DFT results

formula  space group  method  result
LuCuSe2  P3m1  r2SCAN meta-GGA  unit-cell volume 88.92 Å³; number of formula units Z 1; volume per atom 22.23 Å³
NiCu3  Cmme, #67  DFT (PBEsol)  conventional cell volume (Z = 4) 178.1 Å³
Ag2Cr3NbS8  P1, #1  r2SCAN meta-GGA  unit cell volume 583.2 Å³; number of formula units Z 2
CaPdPtGe2  I-4m2  PET-OMAD-S (machine-learned potential)  volume of the unit cell 184.3 Å³; number of atoms in the cell 10